First-principles data

formula, symmetry, system, method, lattice thermal conductivity κL of an individual 100 nm crystallite along the a axis [W/(m·K)], lattice thermal conductivity κL of an individual 100 nm crystallite along the b axis [W/(m·K)], intragrain lattice thermal conductivity along c for a grain size of 100 nm [W/(m·K)]
trigonal Sr2CaSe3, P-3m1, T = 300 K, r²SCAN+rVV10, 6.4, 6.4, 5.8
monoclinic Zn2Sn2As3N, C2, T = 300 K, r²SCAN, 4.3, 4.7, 4.5
monoclinic GaCrO3, C2/c, T = 600 K, r²SCAN+U, 5.2, 6.8, 9.3
monoclinic CaNiRuO6, C2, T = 300 K, r²SCAN+U, 4.9, 4.3, 2.3
monoclinic FeB4O7, P21/m, T = 600 K, r²SCAN+U, 5.0, 6.0, 5.1
orthorhombic MgP2, Pna21, T = 300 K, r²SCAN, 4.5, 5.5, 7.2
LaZnAl11O19, P63mc, at 600 K, r²SCAN, 4.0, 4.0, 2.7
tetragonal Mg3MnTe4, P-4m2, T = 300 K, r²SCAN+rVV10, 4.7, 4.7, 3.8